At the r2SCAN+rVV10 with independent particles and HSE06's gap level, AsCd2I (P-4m2) shows a spread of the onset of absorption between polarisations of 0.01 eV, an electronic permittivity by independent particles of 6.99, a limiting solar efficiency of a film 500 nm thick of 30.9 % and an absorption coefficient at 589 nm of 5.99 per μm.
According to r2SCAN+U with independent particles and r2SCAN+U's gap, CuO3Ra2 (Cmcm) has a spread of the onset of absorption between polarisations of 0.67 eV, an electronic permittivity by independent particles of 5.58 and an absorption coefficient at 589 nm of 16.42 per μm.